DFT (r2SCAN) run on Pd4Au3Ag2Cd3 [P-3m1] finished: cell volume (Z = 1) = 205.3 Å³, volume per atom = 17.11 Å³
hybrid DFT (HSE06) run on Ta3CuAu2Zn6 [Cmmm] finished: cell volume (24 atoms) = 372.5 Å³
DFT (LDA) run on TaRu3 [P63/mmc] finished: cell volume = 112.8 Å³, number of atoms in the cell = 8
r2SCAN+U run on Cs2AgCrCl6 [P-3m1] finished: cell volume (Z = 1) = 294.3 Å³, volume per atom = 29.43 Å³
DFT (r2SCAN) run on ZnRh2NiC [P4/mmm] finished: cell volume = 59.89 Å³, number of atoms in the cell = 5, volume per atom = 11.98 Å³
SevenNet-0 (machine-learned potential) run on LiYZn4Ge4 [P4mm] finished: cell volume (Z = 1) = 190.0 Å³
DFT (r2SCAN) run on Sr3Cu2In9 [Immm] finished: cell volume = 717.9 Å³, number of atoms in the cell = 28, volume per atom = 25.64 Å³
DFT (PBE) run on PdNiBiSb [P3m1] finished: cell volume (4 atoms) = 81.90 Å³, volume per atom = 20.48 Å³
PET-OMat-S (machine-learned potential) run on La4RhAg3 [Pmm2] finished: cell volume = 222.4 Å³, number of atoms in the cell = 8, volume per atom = 27.80 Å³
PET-OMat-S (machine-learned potential) run on CsHgSbSe3 [Cmc21] finished: cell volume = 820.3 Å³, number of atoms in the cell = 24
B3PW91 run on rhombohedral CsGeBr3 finished: cell volume (hexagonal axes) = 583.3 Å³, number of atoms in the cell = 15
PBE+D3(BJ) run on NbZrGe2O8 [Pmm2] finished: cell volume = 128.6 Å³, number of formula units Z = 1